DFT results

DFT-r2SCAN run on Au3La2Sr (P4/mmm, #123) finished: plasma frequency = 4.53 eV, rms Fermi velocity = 5.38 ×10⁵ m/s, resistivity times mean free path = 14.0 ×10⁻¹⁶ Ω m², lowest plasma frequency = 3.79 eV, highest plasma frequency = 4.86 eV, resistivity times mean free path along best axis = 11.8 ×10⁻¹⁶ Ω m²
r²SCAN+rVV10 run on a-Se-Ag (10 at.% Ag, balance Se) (remark: a learned potential made the glass) finished: density = 4.837 g/cm³, Young's modulus = 17.256 GPa, mean coordination = 2.540, mean bond length = 2.478 Å, formation energy = 0.086 eV/atom
DFT-r2SCAN run on CaO4Y2 (Cmcm, #63), temperature: 600 K finished: frequency below which heat is carried in 100 nm grains (50%) = 120 cm-1, frequency below which heat is carried in 100 nm grains (90%) = 312 cm-1
r²SCAN+rVV10 run on Al2Sb2Sr (R-3m, #166), temperature: 300 K finished: cubic forces at classical thermal displacements percent of harmonic = 20, four phonon percent of heat carrying phonons scattering = 14, tunnelling percent of conductivity = 1
DFT-r2SCAN run on Ba4O12Ta2W (R3m, #160) finished: nearest neighbours (W–O) = 1.81 Å, nearest neighbours (Ta–O) = 1.86 Å, nearest neighbours (Ba–O) = 2.72 Å
DFT-r2SCAN run on Nb8PdSb4Si2 (I-42m, #121) finished: unscreened plasma energy of free electrons = 3.05 eV, least unscreened plasma energy over polarisations = 2.94 eV, lowest plasmon = 19.48 eV, sunlight absorbed by an opaque piece = 45 %, daylight through a 10 nm film = 21 %, width of hyperbolic range = 0.00 eV
r²SCAN+rVV10 run on MnNbS4 (P2/m, #10) finished: resistivity times mean free path along worst axis = 114 ×10⁻¹⁶ Ω m², spin polarisation of current = 44 %
r²SCAN+rVV10 run on As2InSn7 (P1, #1) finished: net moment = 0.0 μB per atom
r²SCAN+U run on InCrO4 (Cmcm) finished: mean field temperature = 16 K, Curie Weiss temperature = 9.9 K, magnon bandwidth = 16 meV, fastest magnon speed = 2.0 km/s, slowest magnon speed = 0.22 km/s
r²SCAN+rVV10 run on mixed-valence perovskite AuCsI3, (112) surface finished: surface ionization energy = 6.0 eV
DFT-r2SCAN run on Al3Ba (P6_3/mmc, #194) finished: quadrupole coupling size (Al) = 1.65 MHz, highest NQR line (Al) = 0.480 MHz
r²SCAN+rVV10 run on Tl5Br2F3 (C2/m) finished: field gradient Vzz (Br) = -3.83 ×10²¹ V/m², field gradient's asymmetry (Br) = 0.20, quadrupole coupling size (Br) = 28.6 MHz, highest NQR line (Br) = 14.4 MHz
DFT-r2SCAN run on Mn4Co11Ge5 (R-3m) finished: volume = 12 Å³ per atom
r²SCAN+rVV10 run on BaNp2S4 (Cmcm, #63) finished: states at Fermi level with spin-orbit coupling = 0.15 per eV per atom
DFT-HSE06 run on amorphous silicon magnesium oxynitride (Si0.55Mg0.45O0.909N0.428) (remark: a learned potential made the glass) finished: calculated gap with tail states = 4.282 eV
r²SCAN+rVV10 run on Ccce AuSn4(010)/Fm-3m MgO(100) interface (remark: this method failed a lab check: work of separation) finished: work of separation = 0.481 J/m²
DFT-HSE06 run on MoNbO6Pa (P-31c, #163) finished: calculated least direct gap = 1.12 eV
r²SCAN+rVV10 run on Cs4H2BrF (Imma) finished: mean electron mass = 0.86 electron masses
HSE06+D3(BJ) run on In2N (R-3m, #166) (remark: without LO-TO splitting) finished: top optical phonon = 359 cm⁻¹
PBEsol0+SOC run on Al2Ga2SnSb2Te (C2) finished: volume = 29 Å³ per atom
r²SCAN+rVV10 run on C6H6Br2Cl2CuN4 (C2/c, #15) finished: hole mass (along a) = 2.2 m_e, hole mass (along b) = 15 m_e, hole mass (along c) = 35 m_e
HSE06+SOC run on Ca2Nb2O7 (C2/m, #12), holes finished: Seebeck coefficient at 300 K (doping 1e+18 per cm³) = 732 μV/K, Seebeck coefficient at 300 K (doping 1e+19 per cm³) = 534 μV/K, Seebeck coefficient at 300 K (doping 1e+20 per cm³) = 339 μV/K, Seebeck coefficient at 300 K (doping 1e+21 per cm³) = 166 μV/K
r²SCAN+SOC run on IrMn2RuSi2Ti2 (P-4m2, #115) finished: orbital moments (spins along c, Ti) = -0.002 μB, orbital moments (spins along c, Ru) = 0.010 μB, orbital moments (spins along c, Ir) = 0.011 μB, orbital moments (spins along a, Ti) = -0.002 μB, orbital moments (spins along a, Ru) = 0.010 μB, orbital moments (spins along a, Ir) = 0.011 μB
r²SCAN+rVV10 run on Bi2Th (P4/nmm, #129) finished: shear modulus = 32.1 GPa, Young's modulus = 83.8 GPa, Poisson ratio = 0.31, density = 11.3 g/cm³, hydrostatic bulk modulus = 71.4 GPa, universal anisotropy index = 1.0